spinel cobalt chromite (CoCr2O4) (Fd-3m) by r2SCAN+U -> S_vib(50 K) 2.8 J/(mol K), S_vib(100 K) 16.8 J/(mol K), S_vib(200 K) 59.5 J/(mol K), S_vib(298 K) 103.6 J/(mol K), S_vib(600 K) 205.1 J/(mol K), S_vib(1000 K) 289.1 J/(mol K); vs measured: standard entropy = 126.8 J/(mol K) (spinel, 298 K)
AgPdRhO4 (Imma) by r2SCAN -> S_vib(50 K) 12.6 J/(mol K), S_vib(100 K) 38.5 J/(mol K), S_vib(200 K) 91.0 J/(mol K), S_vib(298 K) 138.6 J/(mol K), S_vib(600 K) 243.6 J/(mol K), S_vib(1000 K) 329.0 J/(mol K)
SnMnMg2O6 (R3) by r2SCAN+U -> S_vib(50 K) 4 J/(mol K), S_vib(100 K) 22 J/(mol K), S_vib(200 K) 85 J/(mol K), S_vib(298 K) 148 J/(mol K), S_vib(600 K) 294 J/(mol K), S_vib(1000 K) 415 J/(mol K)
Ba2CaWO6 (I4/m) by r2SCAN -> S_vib(50 K) 28 J/(mol K), S_vib(100 K) 84 J/(mol K), S_vib(200 K) 181 J/(mol K), S_vib(298 K) 257 J/(mol K), S_vib(600 K) 412 J/(mol K), S_vib(1000 K) 535 J/(mol K)
chalcopyrite silver gallium selenide (AgGaSe2) by r2SCAN -> S_vib(50 K) 31.2 J/(mol K), S_vib(100 K) 70.4 J/(mol K), S_vib(200 K) 126.8 J/(mol K), S_vib(298 K) 164.0 J/(mol K), S_vib(600 K) 232.0 J/(mol K), S_vib(1000 K) 282.8 J/(mol K); vs measured: standard entropy = 159.6 J/(mol K) (298 K, EMF)
Ba2TiO6Te (R3) by r2SCAN -> S_vib(50 K) 33 J/(mol K), S_vib(100 K) 94 J/(mol K), S_vib(200 K) 198 J/(mol K), S_vib(298 K) 276 J/(mol K), S_vib(600 K) 433 J/(mol K), S_vib(1000 K) 557 J/(mol K)
CrBF5 (C2/c) by r2SCAN+U -> S_vib(50 K) 25.9 J/(mol K), S_vib(100 K) 62.3 J/(mol K), S_vib(200 K) 121.1 J/(mol K), S_vib(298 K) 166.6 J/(mol K), S_vib(600 K) 266.7 J/(mol K), S_vib(1000 K) 349.3 J/(mol K)
niobium trisulfide-HP (NbS3) by r2SCAN+rVV10 -> S_vib(50 K) 5.6 J/(mol K), S_vib(100 K) 22.4 J/(mol K), S_vib(200 K) 62.4 J/(mol K), S_vib(298 K) 94.8 J/(mol K), S_vib(600 K) 159.2 J/(mol K), S_vib(1000 K) 208.8 J/(mol K)